Within r2SCAN, Y₂CoGe₃ (space group Cm) is found to have a unscreened plasma energy of free electrons of 2.84 eV, a least unscreened plasma energy over polarisations of 2.27 eV, a lowest plasmon of 16.01 eV, a sunlight absorbed by an opaque piece of 45 %, a daylight through a 10 nm film of 24 % and a width of hyperbolic range of 0.00 eV.
Within r2SCAN, SbPO4 (space group Cmcm) is found to have an energy above hull of 56 meV/atom, a cohesive energy of 4.85 eV/atom, a density of 4.32 g/cm³ and a formation energy with spin-orbit coupling of -1.961 eV/atom. Measurements on SbPO4 (P21/m) find a density of 4.45 g/cm³ (X-ray density).
FeNiP4 (space group P2/m) was studied in r2SCAN, where its plasma frequency equals 3.01 eV, its rms Fermi velocity equals 5.70 ×10⁵ m/s, its resistivity times mean free path equals 31.8 ×10⁻¹⁶ Ω m², its lowest plasma frequency equals 1.26 eV, its highest plasma frequency equals 4.51 eV and its resistivity times mean free path along best axis equals 14.5 ×10⁻¹⁶ Ω m².
Within r2SCAN, MnAlSi (space group P4/nmm) (no spin) is found to have a density of 5.11 g/cm³ and a cohesive energy of 4.15 eV/atom.
Within r2SCAN, Ca2ScRh7P3 (space group I-4m2) is found to have a mean Bader charge (Ca) of 1.41 e, a mean Bader charge (Sc) of 1.64 e, a mean Bader charge (Rh) of -0.49 e and a mean Bader charge (P) of -0.34 e.
Within r2SCAN+rVV10 with HSE06 band edges, the Se self-interstitial in YScSe₃ (space group C2/m) (growth conditions giving the lowest defect formation energy) (remark: further charges may be stable) is found to have a formation energy with Fermi level at valence band top (charge 0) of 1.46 eV.
Within r2SCAN+rVV10, a Ti(101̄0)/RbLaSe₂(101̄4) junction is found to have a shortest distance across of 2.51 Å and an interface dipole of 1.49 eV.
BaSr₂O₃ (space group Immm) was studied in HSE06, where its density equals 5.143 g/cm³, its mean distance to the nearest neighbour equals 2.489 Å, its lattice constant a equals 3.727 Å, its lattice constant b equals 4.974 Å, its lattice constant c equals 12.56 Å and its mean distance from the Sr site to its 5 nearest neighbours equals 2.458 Å.
Within r2SCAN+rVV10, CsCaBiCl₆ (space group P312) is found to have a mean electron effective mass of 1.40 electron masses.
Within r2SCAN, Ca₂CuPdN₂ (space group Pmmm) is found to have a shear modulus of 50.1 GPa, a Young's modulus of 129 GPa, a Poisson ratio of 0.29, a density of 4.85 g/cm³, a hydrostatic bulk modulus of 95.2 GPa and a universal anisotropy index of 1.5.
TiBeB (space group P63/mmc) was studied in r2SCAN, where its phonon-limited resistivity at 300 K along the best direction in r2SCAN equals 14.00 μΩ cm, its ratio of the highest to the lowest resistivity by direction in r2SCAN equals 1.00, its phonon-limited resistivity at 77 K by Ziman's formula equals 0.78 μΩ cm, its rise of the phonon-limited resistivity with temperature at 300 K in r2SCAN equals 0.478 % per K, its Drude lifetime of the electrons at 300 K in r2SCAN equals 12.1 fs and its plasma energy in r2SCAN equals 5.37 eV.
A 2D sheet of MgSn₂O₃ (space group Pmmn) (number of layers: 2) was studied in PET-OMAD-S+D3(BJ) (machine-learned potential), where its cleavage energy equals 0.7 J/m².
Within r2SCAN+rVV10 with HSE06 band edges, C2/m BaBiO3(10-1) on Fd-3m ZnGa2O4(110) is found to have a valence offset (film less substrate) of 2.07 eV and a conduction offset (film less substrate) of -1.76 eV.
C₂₂H₂₈CoN₂O₁₀ (space group P1̄) was studied in r2SCAN+rVV10, where its elastic constant (C24) equals -5.2 GPa, its elastic constant (C25) equals -1.5 GPa, its elastic constant (C26) equals 4.2 GPa, its elastic constant (C34) equals -4.3 GPa, its elastic constant (C35) equals 2.1 GPa and its elastic constant (C36) equals -2.0 GPa.
Sc₈PTe₃Se₃ (space group R3̄m) was studied in r2SCAN, where its interband ε2 (0.5 eV) equals 62, its interband ε2 (0.75 eV) equals 29, its interband ε2 (1 eV) equals 18, its interband ε2 (1.25 eV) equals 15, its interband ε2 (1.5 eV) equals 14 and its interband ε2 (2 eV) equals 8.0.
MgFe₂Mo₂O₈Cl₂ (space group C2/m) was studied in r2SCAN+U, where its electron density of states mass equals 3.5 m_e, its effective density of conduction states at 300 K equals 1.7e+20 per cm³, its distance to the next conduction band of its spin equals 0.03 eV, its hole mass equals 6.7 m_e, its hole density of states mass equals 5.7 m_e and its effective density of valence states at 300 K equals 3.5e+20 per cm³.